Simulation summary

- Ti<sub>3</sub>N [P6<sub>3</sub>22]: r2SCAN meta-GGA T<sub>c</sub> using a Morel–Anderson pseudopotential μ* of 0.10 0.00 K, T<sub>c</sub> using a Morel–Anderson pseudopotential μ* of 0.16 0.00 K
- CaBi [P6<sub>3</sub>/mmc]: r2SCAN meta-GGA T<sub>c</sub> using a Morel–Anderson pseudopotential μ* of 0.10 0.34 K, T<sub>c</sub> using a Morel–Anderson pseudopotential μ* of 0.16 0.00 K
- SrCu<sub>2</sub>Sn<sub>2</sub> [C2/m]: PBEsol + SOC T<sub>c</sub> using a Morel–Anderson pseudopotential μ* of 0.10 0.23 K, T<sub>c</sub> using a Morel–Anderson pseudopotential μ* of 0.16 0.00 K
- Ti<sub>5</sub>Ge<sub>3</sub>C [P6<sub>3</sub>/mcm]: r2SCAN meta-GGA T<sub>c</sub> using a Morel–Anderson pseudopotential μ* of 0.10 2.0 K, T<sub>c</sub> using a Morel–Anderson pseudopotential μ* of 0.16 0.54 K
- Ca<sub>2</sub>PtGe<sub>3</sub> [P6/mmm]: PBEsol + SOC T<sub>c</sub> using a Morel–Anderson pseudopotential μ* of 0.10 0.00 K, T<sub>c</sub> using a Morel–Anderson pseudopotential μ* of 0.16 0.00 K
- Y<sub>2</sub>Pd<sub>4</sub>P<sub>3</sub> [I-4m2]: r2SCAN meta-GGA T<sub>c</sub> using a Morel–Anderson pseudopotential μ* of 0.10 1.5 K, T<sub>c</sub> using a Morel–Anderson pseudopotential μ* of 0.16 0.54 K
- YNi<sub>4</sub>B [P6/mmm]: r2SCAN meta-GGA T<sub>c</sub> using a Morel–Anderson pseudopotential μ* of 0.10 0.00 K, T<sub>c</sub> using a Morel–Anderson pseudopotential μ* of 0.16 0.00 K
- TiP-type hafnium phosphide [P6<sub>3</sub>/mmc]: PBEsol + SOC T<sub>c</sub> using a Morel–Anderson pseudopotential μ* of 0.10 0.00 K, T<sub>c</sub> using a Morel–Anderson pseudopotential μ* of 0.16 0.00 K
- HfAuGa [P-6m2]: r2SCAN meta-GGA T<sub>c</sub> using a Morel–Anderson pseudopotential μ* of 0.10 0.12 K, T<sub>c</sub> using a Morel–Anderson pseudopotential μ* of 0.16 0.00 K
- ZrTi<sub>2</sub>Ga<sub>4</sub> [I4/mmm]: r2SCAN meta-GGA T<sub>c</sub> using a Morel–Anderson pseudopotential μ* of 0.10 1.1 K, T<sub>c</sub> using a Morel–Anderson pseudopotential μ* of 0.16 0.24 K
- Ta5As4 [I4/m]: PBEsol + SOC T<sub>c</sub> using a Morel–Anderson pseudopotential μ* of 0.10 0.12 K, T<sub>c</sub> using a Morel–Anderson pseudopotential μ* of 0.16 0.00 K
- Sc<sub>3</sub>GeSe<sub>2</sub> [Immm]: r2SCAN meta-GGA T<sub>c</sub> using a Morel–Anderson pseudopotential μ* of 0.10 0.00 K, T<sub>c</sub> using a Morel–Anderson pseudopotential μ* of 0.16 0.00 K